r2SCAN+rVV10 gives Fr4BeBi2 [R-3m, rhombohedral] an average Bader volume of Fr of 50.1 Å^3, an average Bader volume of Be of 7.6 Å^3 and an average Bader volume of Bi of 72.2 Å^3.